{"compound": "Na2YPuO6", "space_group": "R3, no. 146", "method": "r²SCAN+U", "largest spin magnetic moment in an atom-centered sphere [μB]": 1.25}
{"compound": "Ag3Cd2PuO6", "space_group": "C2/m, no. 12", "method": "r2SCAN", "magnitude of ms(Pu) with SOC [μB]": 2.62}
{"compound": "Sr2TeBrCl", "space_group": "P3m1, no. 156", "method": "RPA@r²SCAN", "enthalpy of mixing ΔH_mix from the P-3m1 end members Sr2TeBr2 and Sr2TeCl2 [meV/atom]": 6.297}
{"compound": "ordered Si0.5Ge0.375Sn0.125", "space_group": "Pmm2, no. 25", "method": "r2SCAN", "lowest optical phonon frequency at Γ (imaginary shown as negative) [1/cm]": 78.03}
{"compound": "Rb3NpPu2S6", "space_group": "C2/m, no. 12", "method": "r²SCAN+rVV10", "number of 4p electrons per rubidium atom in filled states": 6.0, "VBM-referenced center of mass of the occupied Rb 4p partial DOS [eV]": -11.71, "number of 6d electrons per neptunium atom in filled states": 1.9, "number of 5f electrons per neptunium atom in filled states": 4.2, "VBM-referenced center of mass of the occupied Np 5f partial DOS [eV]": -0.51, "number of 6d electrons per plutonium atom in filled states": 2.0}
{"compound": "Sr2Pd4In3Ga", "space_group": "P-4m2, no. 115", "method": "r2SCAN", "maximum ρλ over the transport axes [×10⁻¹⁶ Ω m²]": 33.4}
{"compound": "Sr5Nb4O15", "space_group": "P-3c1, no. 165", "method": "r2SCAN", "E_hull [meV/atom]": 0.0, "cohesive energy of the solid [eV per atom]": 6.44, "density [g/cc]": 5.45, "expt.": "Sr5Nb4O15 (phase not stated): density 5.49 g/cm³ (from XRD lattice parameters)"}
{"compound": "HfCo2Au", "space_group": "P4/mmm, no. 123", "method": "r2SCAN", "CIELAB lightness": 82, "CIELAB red-green coordinate a*": -2, "CIELAB b* (+ yellow, − blue)": 0.00, "C* value in CIELAB color space": 2}
{"compound": "LiCa2YSe4", "space_group": "P2/m, no. 10", "method": "HSE06", "theoretical smallest valence-to-conduction band separation at the same k-point [eV]": 2.11, "theoretical band gap including spin-orbit coupling [eV]": 1.97, "theoretical direct band gap with SOC [eV]": 1.97}
{"compound": "Sr2CaTeO6", "space_group": "P2_1/c, no. 14", "method": "r2SCAN", "density [g/cc]": 5.23, "decomposition energy (negative if stable) [meV/atom]": -39, "cohesive energy of the solid [eV per atom]": 5.12}
{"compound": "BaAg2F6", "space_group": "P-31m, no. 162", "method": "HSE06", "theoretical band gap Eg [eV]": 1.2}
{"compound": "LuTeBr", "space_group": "Pmmn, no. 59", "method": "r²SCAN+rVV10", "in-plane conduction-band effective mass [m_0]": 0.72, "density of states effective mass for electrons [m_0]": 1.5, "electron effective density of states (Nc) at 300 K [cm⁻³]": 4.6e+19, "energy separation between the two lowest conduction bands [eV]": 0.00, "hole mass [m_0]": 0.45, "in-plane hole mass [m_0]": 0.31}
{"compound": "L12 Fe3Ge", "system": "uniaxially strained by -2% along [111]", "method": "SevenNet-0 (machine-learned potential)", "lowest optical phonon frequency at Γ (imaginary shown as negative) [1/cm]": 67.97}
{"compound": "SrAgZn", "space_group": "Pnma, no. 62", "method": "r2SCAN", "intraband plasma frequency [eV]": 4.46, "rms band velocity at the Fermi level [×10⁵ m/s]": 5.86, "bulk resistivity × electron mean free path [×10⁻¹⁶ Ω m²]": 15.5, "minimum unscreened plasma frequency [eV]": 3.45, "ωp,max [eV]": 5.41, "ρλ product along the best axis [×10⁻¹⁶ Ω m²]": 11.0}
{"compound": "Cs2LiCrBr6(11-20) surface", "space_group": "P-3m1, no. 164", "system": "11.2 Å thick film", "method": "BLYP", "remark": "doubtful: it includes the strain energy of another functional's geometry", "specific surface energy [J m⁻²]": 0.1}
{"compound": "olshanskyite (Ca2[B3O3(OH)6](OH)·3H2O)", "method": "r2SCAN", "number of 1s electrons per hydrogen atom in filled states": 0.4, "VBM-referenced center of mass of the occupied H 1s partial DOS [eV]": -6.31, "number of 2p electrons per boron atom in filled states": 1.1, "VBM-referenced center of mass of the occupied B 2p partial DOS [eV]": -5.13, "number of 2p electrons per oxygen atom in filled states": 5.0, "VBM-referenced center of mass of the occupied O 2p partial DOS [eV]": -2.97}